DFT results

Crystal & Symmetry & Method & Remark & Result \\
\hline
NiMn3O8 & R-3m & r2SCAN+U & - & cell volume V (hexagonal axes, 36 atoms) 385.6 Å³; volume per atom 10.71 Å³ \\
BaSb2 & P2_1/m & DFT-r2SCAN & - & cell volume V 217.4 Å³; number of atoms in the cell 6 \\
WOF4 & P-1 & PBE0 & it relaxed far from the starting structure & cell volume V (24 atoms) 464.4 Å³; volume per atom 19.35 Å³ \\
ordered Hf0.5Zr0.5O2 & Cmmm & DFT-PBEsol & - & cell volume V (12 atoms) 150.4 Å³ \\
defect chalcopyrite CdIn2Te4 & - & DFT-r2SCAN & - & cell volume V (Z = 2) 508.8 Å³ \\
Ta3Al5 & P4/mmm & DFT-PBEsol & - & cell volume V (8 atoms) 128.2 Å³ \\
ZrFe24Ni23 & Fmmm & DFT-PBEsol & - & cell volume V (192 atoms) 2106 Å³ \\
ordered Zr0.5Ti0.5N & P-6m2 & DFT-PBEsol & - & cell volume V (4 atoms) 42.28 Å³ \\
Rb2SbSeCl5 & I4mm & vdW-DF3-opt1 & - & cell volume V 511.0 Å³; number of atoms in the cell 18 \\
Se & P3_121 & DFT-PBEsol & - & cell volume V 72.17 Å³; number of atoms in the cell 3 \\
Zr2PdPt3Al2 & P3m1 & r2SCAN+SOC & - & cell volume V 136.8 Å³; number of atoms in the cell 8 \\
ZnMg3 & P6_3/mmc & DFT-PBEsol & - & cell volume V 155.9 Å³; number of formula units Z 2 \\
MgTi6Pd12 & R-3 & DFT-r2SCAN & - & cell volume V (hexagonal axes) 871.0 Å³; number of atoms in the cell 57; volume per atom 15.28 Å³ \\
L10 MnPd & P4/mmm & DFT-r2SCAN & not the ground state & cell volume V (2 atoms) 30.06 Å³ \\
In4AlGaN6 & Pm & DFT-r2SCAN & - & cell volume V 166.7 Å³; number of atoms in the cell 12 \\
Zr9C4O2 & C2/m & DFT-r2SCAN & - & cell volume V 458.1 Å³; number of formula units Z 2; volume per atom 15.27 Å³ \\